Simulation summary

According to r2SCAN+rVV10 with HSE06 band edges, the SrSn(010)/GaPO4(10-10) interface, coincidence cell 2 (remark: this method failed a lab check: a barrier's change between two metals on one substrate) has an electron barrier of 1.32 eV and a hole barrier of 5.40 eV.
At the r2SCAN with HSE06 band edges level, IrGe on Ga2AsP(001) (remark: this method failed a lab check: a barrier's change between two contacts on one III–V crystal; this method failed a lab check: a barrier's change between two nitrides or other such compounds on Si or Ge) shows an electron barrier of 1.27 eV and a hole barrier of 0.54 eV.
At the DFT-r2SCAN level, NiSi0.5Ge0.5(010)/Si0.5Ge0.5(001) contact with Ir_Ni at the interface (1.62×10¹⁴ atoms/cm²) (remark: the Fermi level reaches a band edge; an idealized interface; this method failed its lab check) shows an electron barrier of 0.56 eV and a hole barrier of 0.04 eV.
According to r2SCAN+rVV10 with HSE06 band edges, Pm-3m TmTl(110) on Fm-3m CaF2(110) (remark: this method failed a lab check: a barrier's change between two metals on one substrate; 4f levels left out) has an electron barrier of 1.33 eV and a hole barrier of 8.16 eV.